DFT (r2SCAN) gives PtMn3 [No. 194] a net moment of 3.66 μB/formula unit. DFT (r2SCAN) predicts that CuO [F-43m] has a net moment of 0.93 μB/formula unit. DFT (r2SCAN) predicts that Sn5La4Si2 [No. 10] has a net moment of 0.00 μB/formula unit. DFT (PBE) predicts that Ni3Fe [C2/m] has a net moment of 4.65 μB/formula unit.